First-principles data

compound & space group & theory & remark & result \\
\hline
rhombohedral Ca2AlTaO6 & R-3 & r2SCAN & - & net moment 0.00 μB/formula unit \\
ZrSn2O6 & P42/mnm & r2SCAN & - & M_tot 0.00 μB per formula unit \\
MnPt2Al4 & R-3m & SOGGA & other calculations of this phase find no net moment & M_tot 2.01 μB per formula unit \\
orthorhombic La2SnO5 & Pnma & r2SCAN & - & magnetic moment 0.00 μB/formula unit \\
monoclinic La2PdSiO6 & P2/m & r2SCAN & - & magnetic moment 0.00 μB per formula unit \\
MnPt & Pmma & PBEsol+SOC & not the ground state & total spin moment per formula unit 4.29 μB \\
PrGaSi & I41md & r2SCAN & 4f moments left out & total magnetic moment 0.00 μB/formula unit \\
rhombohedral NiCoPd2Te6 & R3 & r2SCAN & - & magnetic moment 1.54 μB per formula unit \\
rhombohedral CaSnS2 & R-3m & vdW-DF-cx & - & total spin moment per formula unit 0.00 μB \\
trigonal V2Se3 & P-31c & MS1 & another spin order may be lower & magnetic moment per formula unit 4.0 μB \\
monoclinic Ta2CrFe2Ru & C2/m & r2SCAN & another spin order may be lower & magnetic moment 6.21 μB per formula unit \\
CuAgCr2Sn2Se8 & Imm2 & GAM & another spin order may be lower & total spin moment 5.99 μB per formula unit \\
spinel Fe2GeO4 & - & PBE & other calculations of this phase find no net moment & magnetic moment 8.00 μB/formula unit \\
tetragonal Mn2Ni2PdCu & P4/mmm & r2SCAN & another spin order may be lower & magnetic moment per formula unit 9.54 μB \\
Cs2TeO3 & P-3 & r2SCAN & - & total spin moment per formula unit 0.00 μB \\
trigonal Rb2LiAlF6 & P-3m1 & HSE06 & - & magnetic moment per formula unit 0.00 μB \\
tetragonal HoCoCd2Ga3 & P-4m2 & PBE & another spin order may be lower & net magnetic moment 3.68 μB/formula unit \\
orthorhombic V2Fe3Al3 & Immm & r2SCAN & - & total spin moment 0.00 μB per formula unit \\
tetragonal Sr2Mn2OTe2F2 & I4/mmm & sX-LDA & - & net magnetic moment 0.00 μB per formula unit \\
hexagonal MnSiN2 & P63/mmc & HSE06 & not the ground state & magnetic moment 3.0 μB per formula unit \\
Na2PuO2Cl4 & C2/m & r2SCAN & - & M_tot per f.u. 2.00 Bohr magnetons \\
monoclinic BaYGe2 & C2/m & r2SCAN & - & magnetic moment 0.00 μB per formula unit \\
1T-VTe2 & P-3m1 & r2SCAN+D3(BJ)+SOC & other calculations of this phase find no net moment & magnetic moment 1.29 μB per formula unit \\
antiperovskite Y3AlC & - & r2SCAN & - & net magnetic moment 0.00 μB per formula unit \\